Compound  Space group  Case  Functional  Result
AgNiF6  R-3  -  r²SCAN+U  compression modulus 37 GPa
PdSr<sub>3</sub>Ba  Cmmm  -  r²SCAN+rVV10  mean atomic volume 46.7 Å³/atom
Zr<sub>2</sub>O  Pnnm  -  r2SCAN  magnetization M 0.00 μ_B/atom
Pd<sub>2</sub>MnO<sub>6</sub>  P-31m  -  rev-vdW-DF2  magnetization M 0.33 μ_B/atom
Tl2CuHgBr6  C2/m  -  HSE06  size of the largest magnetic moment inside any copper atomic sphere 0.54 μB
SmP3O9  C2221  -  r²SCAN shifted to the HSE06 gap  refractive index extrapolated to infinite wavelength 1.62; ε<sub>inf</sub> 2.62; refractive index at 589 nm 1.63; long-wavelength birefringence 0.031; double refraction for 589 nm light 0.032; Abbe value 76
C3H8Cl5N2NaO2Os  P-1  (100) surface, ending in Cl (out of H2ClO) over H2O (out of H2ClO) and Cl  r²SCAN+rVV10  local magnetic moment of the topmost Os atoms 1.02 μB
Ba<sub>3</sub>Te<sub>2</sub>O<sub>9</sub>  P6<sub>3</sub>/mmc  hole carriers  r²SCAN + spin-orbit coupling  Seebeck coefficient at 300 K and a carrier concentration of 1e+18 cm⁻³ 652 μV K⁻¹; Seebeck coefficient at 300 K and a carrier concentration of 1e+19 cm⁻³ 455 μV K⁻¹; Seebeck coefficient at 300 K and a carrier concentration of 1e+20 cm⁻³ 268 μV K⁻¹; Seebeck coefficient at 300 K and a carrier concentration of 1e+21 cm⁻³ 114 μV K⁻¹